Computed values

[r²SCAN] rhodium platinum germanide Rh2PtGe [Cmcm]: energy above the convex hull = 98 meV/atom, cohesive energy of the solid = 5.39 eV/atom, electronic DOS g(EF) = 0.80 per eV per atom, bare Sommerfeld coefficient = 7.52 mJ/(mol K²), density ρ = 13.65 g/cc, formation energy per atom including spin-orbit coupling = -0.275 eV/atom